First-principles data

Task: estimate the DFT (PBE) result for Rb<sub>3</sub>ReO<sub>2</sub>N<sub>2</sub> (Pmn2<sub>1</sub>, orthorhombic).
Answer: unit cell volume (16 atoms) 399.2 Å³

Q: What does PET-OMat-S (machine-learned potential) give for WTaC<sub>2</sub> (R-3m, rhombohedral)?
A: The cell volume (hexagonal axes) is 130.2 Å³ and the number of formula units Z is 3.